compound, space group, functional, result
Pb3S4Zn, Amm2, r2SCAN, cell volume V (Z = 2) 394.8 Å³
Al8F3Ga7H2K15NO28, P1, HSE06, cell volume V (64 atoms) 960.0 Å³
AlSe6Zr2, P21/m, r2SCAN+rVV10, cell volume V 893.5 Å³; number of atoms in the cell 36
Ga3GeMo, R-3m, r2SCAN, cell volume V (hexagonal axes) 294.4 Å³; number of formula units Z 3; volume per atom 19.63 Å³
BaF6Ti, R-3m, r2SCAN+rVV10, "cell volume V (hexagonal axes, Z = 3) 336.5 Å³; volume per atom 14.02 Å³"
Rb2CuPdCl5, P4/mmm, HSE06, cell volume V 246.2 Å³; number of formula units Z 1
KCuTe, P63/mmc, r2SCAN, cell volume V (6 atoms) 171.9 Å³
Ba2O6SbTl, Fm-3m, r2SCAN, cell volume V 596.8 Å³; number of atoms in the cell 40; volume per atom 14.92 Å³
HfO4Sr2, Pbam, PET-OMat-S (machine-learned potential), cell volume V 212.0 Å³; number of atoms in the cell 14
AlBa3N3, P63/m, r2SCAN, cell volume V (14 atoms) 324.9 Å³
AlNiPdTi, F-43m, LDA, cell volume V (16 atoms) 212.8 Å³
BCF4N, Pnma, HSE06+D3, cell volume V (Z = 4) 369.0 Å³
Ge3Ni2Pt2Si, Pm, PBEsol, cell volume V (8 atoms) 114.4 Å³
gamma AlTi, -, PBEsol, cell volume V 31.83 Å³; number of formula units Z 1
BaCl4Fr2, I4/mmm, HISS, cell volume V (14 atoms) 632.6 Å³
ISTm, Pmmn, r2SCAN+rVV10, cell volume V 195.8 Å³; number of formula units Z 2
AgNb2Te4, P3m1, r2SCAN+rVV10, cell volume V 182.2 Å³; number of atoms in the cell 7
K2MgNiF6, P4/mmm, PBEsol, cell volume V (Z = 1) 127.5 Å³; volume per atom 12.75 Å³
ordered CdS0.5Te0.5, R3m, PET-OMAD-S (machine-learned potential), cell volume V (hexagonal axes) 350.8 Å³; number of atoms in the cell 12; volume per atom 29.23 Å³
Co4NiRh, Cm, PBE, cell volume V 138.4 Å³; number of atoms in the cell 12
B4HfLa, P6/mmm, r2SCAN, cell volume V (6 atoms) 70.38 Å³; volume per atom 11.73 Å³
YZn, Pnma, r2SCAN, cell volume V (8 atoms) 187.0 Å³
Li2TaNbO6, R3, r2SCAN, "cell volume V (hexagonal axes, 30 atoms) 320.0 Å³"
Be2SeTe, I-42d, r2SCAN+rVV10, cell volume V 313.8 Å³; number of formula units Z 4
CrN4Ti3, Cmmm, r2SCAN, cell volume V 150.2 Å³; number of formula units Z 2
Ge7Pd5, I4mm, SevenNet-l3i5 (machine-learned potential), cell volume V (24 atoms) 428.2 Å³
Ga2Ge2Se5, P-3m1, rev-vdW-DF2, cell volume V 200.1 Å³; number of atoms in the cell 9; volume per atom 22.23 Å³
AgAlCuPd, F-43m, PBEsol, cell volume V (Z = 4) 225.0 Å³; volume per atom 14.06 Å³
Al2C6Cl10N2S4, P-1, LDA, cell volume V 479.8 Å³; number of formula units Z 1
Nb2Pd5Pt5, C2/m, r2SCAN, cell volume V 368.4 Å³; number of formula units Z 2; volume per atom 15.35 Å³
Ca15O32Rh, C2, r2SCAN, cell volume V 1191 Å³; number of atoms in the cell 96
CaAlGeN3, Cc, r2SCAN+rVV10, cell volume V 299.3 Å³; number of atoms in the cell 24; volume per atom 12.47 Å³